Ag7Sn (space group Fm-3m) / r2SCAN meta-GGA / E_above_hull 12 meV atom⁻¹ / cohesive energy of the solid 2.91 eV per atom / DOS at the Fermi level 0.21 per eV per atom / bare Sommerfeld coefficient 3.92 mJ/(mol K²) / volumetric mass density 10.09 g/cm3 / heat of formation with spin-orbit effects included 0.013 eV per atom
FeOSe (space group P21/c) / r2SCAN meta-GGA / vibrational contribution to the entropy at 50 K 7.2 J/(mol K) / vibrational contribution to the entropy at 100 K 26.1 J/(mol K) / vibrational contribution to the entropy at 200 K 61.5 J/(mol K) / vibrational contribution to the entropy at 298 K 87.6 J/(mol K) / vibrational contribution to the entropy at 600 K 137.1 J/(mol K) / vibrational contribution to the entropy at 1000 K 174.6 J/(mol K)
orthorhombic Au5 Ba2 Ge1 (space group Imm2) / r2SCAN meta-GGA / E_above_hull 80 meV atom⁻¹ / cohesive energy of the solid 3.72 eV per atom / DOS at the Fermi level 0.34 per eV per atom / bare Sommerfeld coefficient 6.32 mJ/(mol K²) / volumetric mass density 10.06 g/cm3 / heat of formation with spin-orbit effects included -0.585 eV per atom
orthorhombic dimanganese boride / PBEsol+DMFT at 600 K with a fixed double counting, paramagnetic / Eg (DMFT, paramagnetic) 0.0 eV / DMFT quasiparticle mass enhancement m*/mb 1.74 / coefficient of the T-linear electronic heat capacity per formula unit in DMFT 10.4 mJ/(mol K²) / max. local √⟨m_z²⟩ (DMFT) 2.10 μ_B / long-lived local magnetic moment (DMFT) 0.62 μ_B; vs observed: Mn2B (phase not stated): band gap = 0 eV (a metal, no gap), Sommerfeld coefficient = 13.761 mJ/(mol K²)
tetragonal Au2 Ti1 (space group I4/mmm), -1.2% biaxial strain in the (100) plane / PBEsol+DMFT / linear specific heat coefficient γ 7.845 mJ/(mol K²)
tetragonal Ge1 Si1 Ta2 V2 (space group P4mm) / PBEsol+DMFT / linear specific heat coefficient γ 7.818 mJ/(mol K²)
tetragonal Co1 Ru1 Si1 (space group P4/nmm) / r2SCAN meta-GGA / E_above_hull 115 meV atom⁻¹ / cohesive energy of the solid 5.56 eV per atom / DOS at the Fermi level 0.69 per eV per atom / bare Sommerfeld coefficient 4.92 mJ/(mol K²) / volumetric mass density 8.53 g/cm3
monoclinic Br3 Gd5 O10 Se2 (space group C2/m) / r2SCAN meta-GGA / constant-volume heat capacity (Cv, 50 K) 124 J/(mol K) / constant-volume heat capacity (Cv, 100 K) 236 J/(mol K) / constant-volume heat capacity (Cv, 200 K) 356 J/(mol K) / constant-volume heat capacity (Cv, 298 K) 414 J/(mol K) / constant-volume heat capacity (Cv, 600 K) 472 J/(mol K) / constant-volume heat capacity (Cv, 1000 K) 488 J/(mol K)
tetragonal Al2 In1 Ni3 (space group P4/mmm) / r2SCAN meta-GGA / E_above_hull 39 meV atom⁻¹ / cohesive energy of the solid 4.41 eV per atom / DOS at the Fermi level 0.35 per eV per atom / bare Sommerfeld coefficient 4.92 mJ/(mol K²) / volumetric mass density 7.42 g/cm3
monoclinic La3 Rh1 Ru1 (space group P2₁/c) / r2SCAN meta-GGA / E_above_hull 54 meV atom⁻¹ / cohesive energy of the solid 5.17 eV per atom / DOS at the Fermi level 0.53 per eV per atom / bare Sommerfeld coefficient 6.20 mJ/(mol K²) / volumetric mass density 7.51 g/cm3
monoclinic Ag2 Cd1 Ge1 Se2 Te2 (space group C2) / r²SCAN+rVV10, harmonic, at constant volume / harmonic heat capacity CV at 298 K (r2SCAN) 192.8 J/(mol K)
trigonal La1 O6 Rh2 (space group P-31m), +2.4% biaxial strain in the (10-10) plane, other dimensions held / PBEsol+DMFT / linear specific heat coefficient γ 62.739 mJ/(mol K²)